Calculated properties

SnIn3Sr [Cmcm]
functional: DFT-r2SCAN
volume-normalised absorption cross-section of a small spherical particle in water over 400–700 nm: 11 μm²/μm³
volume-normalised absorption cross-section of a small spherical particle in water over 700–1350 nm: 4.1 μm²/μm³

Ti3AgS6 [P-31c]
functional: DFT-r2SCAN
volume-normalised absorption cross-section of a small spherical particle in water over 400–700 nm: 15 μm²/μm³
volume-normalised absorption cross-section of a small spherical particle in water over 700–1350 nm: 5.1 μm²/μm³

La4CSb2 [I4/mmm]
functional: r2SCAN+rVV10
volume-normalised absorption cross-section of a small spherical particle in water over 400–700 nm: 14 μm²/μm³
volume-normalised absorption cross-section of a small spherical particle in water over 700–1350 nm: 11 μm²/μm³

InZnPdIr [F-43m]
functional: DFT-r2SCAN
volume-normalised absorption cross-section of a small spherical particle in water over 400–700 nm: 24 μm²/μm³
volume-normalised absorption cross-section of a small spherical particle in water over 700–1350 nm: 6.5 μm²/μm³

In3Lu5 [P63/mcm]
functional: DFT-r2SCAN
volume-normalised absorption cross-section of a small spherical particle in water over 400–700 nm: 24 μm²/μm³
volume-normalised absorption cross-section of a small spherical particle in water over 700–1350 nm: 5.7 μm²/μm³

ZnCa2SrBa [P4/mmm]
functional: DFT-r2SCAN
volume-normalised absorption cross-section of a small spherical particle in water over 400–700 nm: 54 μm²/μm³
volume-normalised absorption cross-section of a small spherical particle in water over 700–1350 nm: 8.9 μm²/μm³

GaZnAu4 [Cmc21]
functional: DFT-r2SCAN
volume-normalised absorption cross-section of a small spherical particle in water over 400–700 nm: 15 μm²/μm³
volume-normalised absorption cross-section of a small spherical particle in water over 700–1350 nm: 2.6 μm²/μm³

Al4Ga4La3 [Immm]
functional: DFT-r2SCAN
volume-normalised absorption cross-section of a small spherical particle in water over 400–700 nm: 13 μm²/μm³
volume-normalised absorption cross-section of a small spherical particle in water over 700–1350 nm: 4.0 μm²/μm³